half-Heusler FeVSb was studied in r²SCAN, where its crystallographic density Dx equals 7.56 g/cm³. Within HSE, PbSr3Se4 (P4/mmm) is found to have a computed direct gap Eg,dir of 1.801 eV and a mh* (harmonic average over directions) of 0.227 m₀. Within r²SCAN, PtRuTa2 (P4/mmm) is found to have a wavelength of the dip in reflectivity of 740 nm and a reflectivity at the dip of 48 %. Within r²SCAN+rVV10, niobium oxide trifluoride (NbOF3) (Aem2) is found to have a mass-specific isochoric heat capacity at 298 K of 0.597 J/(g K). The (01-12) surface of α-gallium(III) arsenate was studied in r²SCAN, where its surface energy γ equals 0.75 J/m^2. Within PBE0, Al_In in c-diindium trioxide is found to have a charge-state transition level (0/+) referenced to the VBM of 0.79 eV. Within r²SCAN, Ir-193 Mossbauer data on Ir5WMg2B2 (P4/mbm) is found to have a site-averaged isomer shift δIS (rel. to Ir metal) of 0.05 mm/s. Within r²SCAN+rVV10, C9H12CuN2O7 (P-1) is found to have a number of electrons in occupied 2p states per C atom of 2.4, an occupied C 2p band center relative to the valence band maximum of -5.57 eV, a number of electrons in occupied 2p states per O atom of 4.8 and an occupied O 2p band center relative to the valence band maximum of -3.84 eV. Within r²SCAN, Au2CuBa2 (C2/m) (remark: metallic, and in good metals electrons carry most of the heat) is found to have a B/G of 2.40, a speed of longitudinal sound waves of 2.70 km/s, a vt of 1.40 km/s, a Debye sound velocity vD of 1.57 km/s, a Debye temperature TD of 151 K and an amorphous limit of the lattice thermal conductivity of 0.32 W/mK. CrCs2As2 (Ibam) was studied in r²SCAN+rVV10, where its Cr–As nearest-neighbor distance equals 2.41 Å and its Cs–As nearest-neighbor distance equals 3.65 Å. Rh2Cm2O7 (Fd-3m) was studied in r²SCAN, where its volume-normalised absorption cross-section of a small spherical particle in water over 400–700 nm equals 4.9 μm²/μm³ and its volume-normalised absorption cross-section of a small spherical particle in water over 700–1350 nm equals 12 μm²/μm³. Within r²SCAN, the (101) surface of Rh3Y2Ge5 (Ibam) (Rh termination above Ge) is found to have a directionally averaged tensile surface stress of 2.1 N/m. CrNiSe4 (C2/m) was studied in r²SCAN+rVV10, where its computed VBM–CBM gap equals 0.00 eV. CoRuNiSi6 (P3m1) was studied in r²SCAN, where its crystallographic density Dx equals 5.335 g/cm³, its nearest-neighbor distance averaged over all atoms equals 2.314 Å, its lattice parameter along the a axis equals 3.819 Å, its unit cell dimension c equals 9.541 Å and its ⟨d⟩ from the Ru site to its 8 NNs equals 2.422 Å. Al9Ni3Y2 (Cmcm) was studied in r²SCAN, where its density of states at the Fermi energy equals 0.48 per eV per atom. ordered In0.5Al0.5Se (C2/c) was studied in rev-vdW-DF2, where its cell volume per atom equals 26.6 Å³/atom.